First-principles data

* BaGdFe4O7 in I-4: MACE-MPA-0 (machine-learned potential) volume of the unit cell 381.2 Å³, number of atoms in the cell 26
* La2Co2Zn3 in C2/m: r2SCAN volume of the unit cell 268.2 Å³, number of atoms in the cell 14